Calculated properties

## monoclinic Li$_5$AgSe$_4$ in C2/m, monoclinic
DFT-r2SCAN results
cell volume V (20 atoms): 443.7 Å³

## 2H-SiC in P63mc
DFT (LDA) results
unit-cell volume (Z = 2): 40.33 Å³

## monoclinic CaGa$_4$O$_7$ in C2/c, monoclinic
GFN1-xTB (tight binding) results
unit cell volume: 636.3 Å³
number of formula units Z: 4

## rhombohedral lithium metaarsenate in R3c, rhombohedral
DFT-r2SCAN results
conventional cell volume (hexagonal axes, Z = 6): 255.3 Å³